Compound, Space group, Theory, Remark, Magnetic moment [μB per formula unit]
MnBi, Cmcm, revPBE, another spin order may be lower, 3.71
Ni₃Co₇, "C2/m, no. 12", HSE06, another spin order may be lower, 15.57
Pt₂Co₃Fe₃, "Fmmm, no. 69", r2SCAN, doubtful: it relaxed to a cell whose proportions differ from the given one's by over 8%; another spin order may be lower, 15.64
SnV₆Si, "Pm3̄, no. 200", r2SCAN, the magnetic order is undecided, 1.39
cubic Li₂S, -, r2SCAN, -, 0.00
SnZr₃, "Pm3̄m, no. 221", r2SCAN, -, 0.00
Re₃Hf₃B₂As, "P6̄, no. 174", r2SCAN, -, 0.00
InAu₂Ag₂, "C2/c, no. 15", r2SCAN, -, 0.00
CuPr₄LiO₈, "Cmmm, no. 65", r2SCAN, 4f moments left out, 0.00
PbPt₃P, "P4/nmm, no. 129", r2SCAN, -, 0.00
Mn₃BeTe₄, "P4̄m2, no. 115", HSE06, -, 0.00
YScAl2O6, I41/a, r2SCAN, -, 0.00